Simulation summary

compound  space group  functional  result
CaFeOS  No. 4  DFT-r2SCAN  volume of the unit cell 140.1 Å³; number of atoms in the cell 8
cobalt boride CoB  No. 63  DFT (LDA)  volume of the unit cell 59.40 Å³; number of atoms in the cell 8
barium chromium oxide Ba3Cr2O6  No. 167  r2SCAN+U  volume of the unit cell (hexagonal axes) 974.2 Å³; number of atoms in the cell 66
Pt7Pd  Fm-3m  EAM (force field)  volume of the unit cell (32 atoms) 479.5 Å³
GeO4Th  No. 141  DFT-PBEsol  volume of the unit cell (Z = 4) 342.1 Å³
PtS2Se2Zr  No. 6  HSE06+D3(BJ)  volume of the unit cell 122.6 Å³; number of formula units Z 1
sodium niobium sulfide NaNbS2  No. 194  DFT-PBEsol  volume of the unit cell 139.7 Å³; number of formula units Z 2; volume per atom 17.47 Å³
barium zinc oxide BaZnO2  No. 166  DFT-HSE06  volume of the unit cell (hexagonal axes) 267.8 Å³; number of atoms in the cell 12
intermetallic Ti2Ru4ZnAl  No. 123  DFT-r2SCAN  volume of the unit cell (8 atoms) 110.9 Å³
Ta2FeRh  P4/mmm  DFT-r2SCAN  volume of the unit cell (Z = 1) 60.44 Å³
potassium copper fluoride KCuF2  No. 123  DFT-PBE  volume of the unit cell (4 atoms) 63.01 Å³
intermetallic IrCuAl  No. 12  PET-MAD-S 1.6 (machine-learned potential)  volume of the unit cell (Z = 4) 158.6 Å³; volume per atom 13.21 Å³